Simulation summary

compound  space group  system  method  remark  result  measured
CoNiIr3In2  P-1  -  r²SCAN  the magnetic order is undecided  net magnetization 0.00 μB per atom  -
BaZnAsF  #129  -  r²SCAN  -  rms thermal displacement of F atoms parallel to c at 298 K 0.115 Å; u_rms of F perpendicular to c at 298 K 0.107 Å  -
CaYSeS  #123  (1+1) SL  r²SCAN  -  volume 23.2 Å3/atom  -
AgAu5Al2  Immm  -  r²SCAN  -  elastic stiffness constant C44 35.6 GPa; elastic stiffness constant C55 20.6 GPa; elastic stiffness constant C66 27.7 GPa  -
Cu3AuAl2  I41/amd  -  r²SCAN  -  elastic stiffness constant C11 182 GPa; elastic stiffness constant C12 147 GPa; elastic stiffness constant C13 112 GPa; elastic stiffness constant C33 220 GPa; elastic stiffness constant C44 83.6 GPa; elastic stiffness constant C66 97.8 GPa  -
Na2InVBr6  #1  -  r2SCAN+U+rVV10 shifted to the HSE06 gap  -  long-wavelength refractive index 2.18; optical dielectric constant 4.74; index of refraction n for 589 nm light 1.85; long-wavelength birefringence 0.258; double refraction for 589 nm light 0.363; direct-transition absorption onset at α = 1 × 10⁴ cm⁻¹ 1.36 eV  -
Mg2PdCu  P4/mmm  -  r²SCAN  -  formation energy per atom -0.39 eV atom⁻¹  -
NiWO(PO4)2  #62  -  r2SCAN+U  -  principal EFG component Vzz at the Ni site -9.26 ×10²¹ V/m²; asymmetry parameter of the electric field gradient at Ni 0.98; Ni quadrupolar coupling constant CQ (absolute value) 36.3 MHz; highest ν_NQR(Ni) 20.8 MHz; principal EFG component Vzz at the W site -31.2 ×10²¹ V/m²; asymmetry parameter of the electric field gradient at W 0.36  -
TiPt3Al2  #164  -  r²SCAN  -  principal EFG component Vzz at the Ti site -2.26 ×10²¹ V/m²; asymmetry parameter of the electric field gradient at Ti 0.00; Ti quadrupolar coupling constant CQ (absolute value) 13.5 MHz; highest ν_NQR(Ti) 2.90 MHz  -
CaHf7O15  #1  -  r²SCAN  -  ΔE_hull 58 meV/atom; E_coh per atom 7.59 eV atom⁻¹; crystal density 9.46 g/cc; formation energy with SOC -3.707 eV atom⁻¹  -
ordered Ta0.5Nb0.5Os3  #187  -  r²SCAN  -  net magnetization 0.00 μB per atom  -
Pd2AgGa  #123  -  r²SCAN  -  calculated E_gap 0.00 eV  -
Ta0.26Si0.11Nb0.1Te0.53O2.18 glass  -  -  r2SCAN+rVV10  a learned potential made the glass  mass per unit volume 5.666 g/cc; elastic modulus (E) 66.873 GPa; mean cation coordination number 4.561; average nearest-neighbor bond length 1.925 Å; energy of formation from the elements -2.031 eV atom⁻¹  -
Fe4Ni7Cu  #2  -  r²SCAN  -  Fe–Ni nearest-neighbor distance 2.42 Å; Ni–Cu nearest-neighbor distance 2.49 Å  -
Nb3Pd  Pm-3n  (210) surface  r²SCAN  -  work function Φ 4.04 eV  -
SrAgZn2F8  #82  -  r2SCAN shifted to the HSE06 gap  -  calculated onset–gap separation (E_onset − E_gap) 0.01 eV; direct-transition absorption onset at α = 10 × 10⁴ cm⁻¹ 2.48 eV; coefficient of direct absorption for 589 nm light 0.00 per μm; ideal solar conversion efficiency of a 0.5 micron thick PV cell without phonon-assisted absorption 15.1 %  -
SnPt2SSe5  #156  ε_biax = +1% in the (0001) plane  r2SCAN+D3(BJ)  -  (0001) out-of-plane strain -1.764 %  -
CdBeTe2  P-4m2  -  r2SCAN+rVV10  -  electron effective mass m* 0.33 m_e  -
(010) Cs3NaPt2(CN)8·3H2O surface  #15  top layer Cs (out of CsH2), then Pt2C8N6, 2 N, 2 H (out of CsH2) and 4 H, from the bulk band edges  r2SCAN+rVV10  -  surface ionisation energy 5.93 eV  -
diopside (CaMgSi2O6)  -  -  B3LYP  -  shear modulus of a randomly oriented polycrystal 66.3 GPa; polycrystalline Young's modulus E 163 GPa; Poisson's ratio (polycrystalline average) 0.232; second-order elastic constant C11 190 GPa; second-order elastic constant C12 62.0 GPa; second-order elastic constant C13 50.5 GPa  shear modulus 67 GPa (clinopyroxene, 298 K), Young's modulus 160.3 GPa (diopside, isotropic mean value for mineral), Poisson's ratio 0.26 (diopside, isotropic mean value for mineral)
CaPbWO6  #149  at the lattice parameters of SrPbWO6  PBEsol  -  orientationally averaged electronic relative permittivity εr,∞ 5.447; mean long-wavelength refractive index 2.334  -
FeRhPt6  #123  -  r²SCAN  -  logarithmic volume derivative of the magnetic moment 1.17; B 252 GPa  -
La2ScPdO6  #12  F-on-O substitution (4-fold site), 1 of 18 replaced  r²SCAN  -  density of states N(E) averaged over approximately EF ± 0.4 eV 0.247 states/eV per atom  -
(0001) La2O3 surface  #167  d_slab = 5.1 Å  HISS+SOC  -  calculated smallest direct gap 3.705 eV  La2O3 (C-form, Ia-3): optical gap 5.6 eV (film, onset of strong absorption, UV absorption edge)
SiTe2  #122  -  r2SCAN+rVV10  -  ΔE_hull 3 meV/atom; E_coh per atom 3.35 eV atom⁻¹; crystal density 4.73 g/cc; formation energy with SOC -0.070 eV atom⁻¹  SiTe2 (CdI2 type, P-3m1): density 4.39 g/cm³ (pycnometry)
C3H5N3S  #14  -  r2SCAN+rVV10  -  elastic stiffness constant C11 18.3 GPa; elastic stiffness constant C12 8.5 GPa; elastic stiffness constant C13 10.7 GPa; elastic stiffness constant C22 14.5 GPa; elastic stiffness constant C23 7.3 GPa; elastic stiffness constant C33 18.5 GPa  -
Hf3Ir2CuAl3  #189  -  r²SCAN  -  DOS at EF with SOC 0.22 per eV per atom; cohesive energy per atom with spin-orbit coupling (SOC) 5.88 eV atom⁻¹  -
Cu2GaAlSe4  #17  -  HSE06  -  calculated lowest direct bandgap 1.75 eV; bandgap calculated with spin–orbit coupling (SOC) 1.69 eV  CuAl0.5Ga0.5Se2 (alloy): band gap 2.21 eV (single crystal, 10 K, from A exciton series, wavelength-modulated reflectivity)
Y3MgRh3Zn2  #38  -  r²SCAN  -  Rh–Zn nearest-neighbor distance 2.61 Å; Mg–Rh nearest-neighbor distance 2.65 Å; Y–Rh nearest-neighbor distance 2.76 Å  -
Ti4AgIn  #65  -  r²SCAN  -  elastic stiffness constant C11 132 GPa; elastic stiffness constant C12 74.8 GPa; elastic stiffness constant C13 123 GPa; elastic stiffness constant C22 176 GPa; elastic stiffness constant C23 74.9 GPa; elastic stiffness constant C33 131 GPa  -
Sr2Sb2Te3  R-3m  -  HSE06  without spin-orbit coupling  calculated E_gap 0.00 eV  -
La2Si3O9  #12  -  r2SCAN shifted to the HSE06 gap  -  index of refraction at 589 nm for light polarized 43° from the c-axis 1.84; refractive index nb at 589 nm 1.88; refractive index at 589 nm for light polarized at 22° to a 1.90  -